DFT results

r2SCAN with HSE06 band edges run on orthorhombic perovskite LaTmO3, thulium interstitial, in the growth limit that most favours this defect finished: formation energy E_f of the defect with charge +3 for a Fermi level at the top of the valence band = -7.64 eV, formation energy E_f of the defect with charge +2 for a Fermi level at the top of the valence band = -3.00 eV, formation energy E_f of the defect with charge +1 for a Fermi level at the top of the valence band = 1.89 eV, formation energy E_f of the defect with charge 0 for a Fermi level at the top of the valence band = 6.93 eV, formation energy E_f of the defect with charge -1 for a Fermi level at the top of the valence band = 12.12 eV, formation energy E_f of the defect with charge -2 for a Fermi level at the top of the valence band = 17.44 eV
DD-r2SCANH run on CaV4O11 (C2/m) finished: excess of the smallest direct bandgap over the fundamental bandgap at the DD-r2SCANH level = 0.05 eV
r2SCAN+U run on Sr3Co2TaO9 (C2) finished: slope of ln(magnetic moment) vs. ln(volume) = 0.40, hydrostatic bulk modulus = 143 GPa
r2SCAN+D3(BJ) run on O7 Si2 Sr1 Ti1 (Cmcm) finished: mean atomic volume = 12.3 Å³ per atom
HSE06 hybrid DFT run on Hg1 K2 Se2 Sn1 Te2 (Fmm2) finished: calculated direct band gap = 1.69 eV, calculated E_g (with SOC) = 1.60 eV, calculated minimum vertical band gap in the presence of SOC = 1.69 eV
r2SCAN meta-GGA run on Ga2 S4 Sr1 (Cccm), neutral sulfur-site vacancy, Wyck. 8l, x/a = 0.23, y/b = 0.91, z/c = 0, S-rich chemical potential limit finished: unrelaxed formation energy E_f = 3.64 eV, change in net magnetic moment = 0.0 Bohr magnetons
r2SCAN meta-GGA run on Tl2PbMo2O8 (R-3m) finished: Pb 6p orbital occupancy per atom = 0.7, Pb 6p-band center vs. VBM (occupied states) = -3.28 eV, Mo 4d orbital occupancy per atom = 3.5, Mo 4d-band center vs. VBM (occupied states) = -3.92 eV, O 2p orbital occupancy per atom = 4.7, O 2p-band center vs. VBM (occupied states) = -2.27 eV
GAM run on N3 Sc2 Ti2 (P-1), substitutional sulfur impurity at the nitrogen site (next to 3 Sc and 3 Ti), 1-in-15 replacement finished: electronic density of states near the Fermi level (within about 0.4 eV) = 0.410 states/eV per atom
r2SCAN meta-GGA run on Ag1 O6 V2 (P-1) (remark: without LO-TO splitting) finished: highest phonon wavenumber at q = 0 (without LO–TO splitting) = 884 cm-1
r2SCAN meta-GGA run on Au1 Ba6 Pd1 Rh1 (P-31c) finished: number of interstitial electrons per formula unit = 0.14
r2SCAN meta-GGA run on Al1 Gd3 S7 V1 (P63) finished: average electron effective mass = 9.10 m_e
r2SCAN meta-GGA run on La3 Ni9 Si2 (Immm) finished: interband contribution to ε_2 at 0.5 eV = 64, interband contribution to ε_2 at 0.75 eV = 49, interband contribution to ε_2 at 1 eV = 43, interband contribution to ε_2 at 1.25 eV = 35, interband contribution to ε_2 at 1.5 eV = 31, interband contribution to ε_2 at 2 eV = 22
r2SCAN meta-GGA run on Au3 Ca2 In1 Zn4 (P-4m2) finished: Ca 3d contribution to N(E_F) in states per eV per Ca atom = 0.60, Au 5d contribution to N(E_F) in states per eV per Au atom = 0.072, Zn 3d contribution to N(E_F) in states per eV per Zn atom = 0.008, In 5s contribution to N(E_F) in states per eV per In atom = 0.070, In 5p contribution to N(E_F) in states per eV per In atom = 0.67
r2SCAN meta-GGA run on B5 I1 Mg8 N10 (Imma) finished: B 2p orbital occupancy per atom = 1.4, B 2p-band center vs. VBM (occupied states) = -3.08 eV, N 2p orbital occupancy per atom = 4.6, N 2p-band center vs. VBM (occupied states) = -2.47 eV, I 5p orbital occupancy per atom = 5.7, I 5p-band center vs. VBM (occupied states) = -1.59 eV
r2SCAN meta-GGA run on Be13 C5 N2 (C2) finished: formation energy = -0.48 eV/atom
r2SCAN+rVV10 run on F9 K1 S2 (P-1) finished: monolayer EA = 3.79 eV, layer thickness between outermost atomic planes = 8.49 Å, layer-to-layer distance in the crystal = 8.81 Å, distance of closest approach between atoms of different layers = 2.77 Å
r2SCAN meta-GGA run on Ca4 In1 Zn2 (R-3m) finished: width of the photon-energy range with hyperbolic dispersion = 0.00 eV, absorptive part ε_2 of the interband dielectric function averaged from 800 to 2500 nm = 40
r2SCAN+U+rVV10 run on MnSO3·3H2O (P212121) finished: compression modulus = 48 GPa
r2SCAN meta-GGA run on Ba2 Cu1 Ge3 (Fmmm), neutral germanium-site vacancy (site 2 of 2), 24-atom supercell, referenced to the pure elements finished: formation energy = 1.95 eV
r2SCAN meta-GGA run on Cu2ZnHfS4 (I-42m) finished: average Bader volume of Cu = 13.8 Å³, average Bader volume of Zn = 13.0 Å³, average Bader volume of Hf = 15.0 Å³, average Bader volume of S = 25.5 Å³
HSE06 hybrid DFT run on chalcopyrite MgSnP2, (001)-oriented surface, terminated by half a plane of P over MgSn, from the bulk band edges finished: surface ionisation energy = 5.91 eV
r2SCAN+rVV10 shifted to the HSE06 gap run on C4H12N4O6 (C2/c) finished: n_∞ = 1.59, ε_inf = 2.54, optical constant n at 589 nm = 1.61, Δn(λ → ∞) = 0.191, optical anisotropy Δn (589 nm) = 0.205, Abbe no. = 52
r2SCAN shifted to the HSE06 gap + spin-orbit coupling run on Hf2Pd2InBi (I-42d) finished: n_∞ = 4.49, ε_inf = 20.2, optical constant n at 589 nm = 4.87, Δn(λ → ∞) = 0.035, optical anisotropy Δn (589 nm) = 0.216, direct-transition absorption onset at α = 1 × 10⁴ cm⁻¹ = 0.96 eV
r2SCAN+rVV10 run on cubic Y3Al5O12(110) grown on cubic CdS(110) finished: minimum interfacial distance = 2.09 Å
r2SCAN+rVV10 run on C2H5N3NaO4PS (P-1) finished: E_hull = 99 meV atom⁻¹, cohesive energy per atom = 4.51 eV/atom, theoretical density = 1.95 g/cm³
r2SCAN meta-GGA run on Mg1 P4 Si2 Zn1 (I-4), (101)-oriented surface, terminated by half a plane of P over Zn and, on the other side, terminated by half a plane of P over Mg finished: γ_avg = 1.17 J/m², mean direction-averaged surface stress (tensile positive) = 1.5 N/m
MPB, on r2SCAN+rVV10 with the gap of HSE06 run on Au2 Cu2 S4 Ti1 (P42/mcm) finished: minimum pitch between two waveguides at 1310 nm = 1253 nm
DFT (PBEsol) run on Ni2AgPb (Fm-3m) finished: unit-cell parameter a = 6.192 Å, theoretical density = 12.10 g/cm³, mean distance to the closest neighbouring atom = 2.681 Å, shortest interatomic distance involving Pb = 2.681 Å
r2SCAN meta-GGA run on MnSn2 (I4/mcm) finished: reflectance at a wavelength of 450 nm = 61 %, reflectance at a wavelength of 550 nm = 67 %, reflectance at a wavelength of 633 nm = 70 %, reflectance at a wavelength of 650 nm = 70 %
PET-OMat-S (machine-learned potential) run on TiNbV2N4 (P3m1) finished: lowest optical phonon frequency at Γ (imaginary shown as negative) = 127.7 cm-1
r2SCAN+rVV10 run on Ag1 Cd1 Sb1 (F-43m) finished: absorption cross section per particle volume (C_abs/V) for a small sphere immersed in water, 400 to 700 nm = 9.6 μm²/μm³, absorption cross section per particle volume (C_abs/V) for a small sphere immersed in water, 700 to 1350 nm = 4.9 μm²/μm³
r2SCAN+rVV10 run on CsCl-type EuSe finished: interband contribution to ε_2 at 0.5 eV = 13, interband contribution to ε_2 at 0.75 eV = 8.6, interband contribution to ε_2 at 1 eV = 6.8, interband contribution to ε_2 at 1.25 eV = 3.9, interband contribution to ε_2 at 1.5 eV = 1.5, interband contribution to ε_2 at 2 eV = 0.87